Calculated properties

Crystal	Symmetry	Theory	Formation enthalpy [eV per atom]
tetraindium triselenide (In4Se3)	Pnnm	r2SCAN+rVV10	-0.55
vanadium(III) oxyfluoride (VOF)	P2/m	r2SCAN+U	-2.79